Calculated properties

We ran r2SCAN meta-GGA on orthorhombic MoYGe [#62] and found that its interband ε2 at 0.5 eV is 29, its interband ε2 at 0.75 eV is 25, its interband ε2 at 1 eV is 29, its interband ε2 at 1.25 eV is 24, its interband ε2 at 1.5 eV is 19 and its interband ε2 at 2 eV is 21.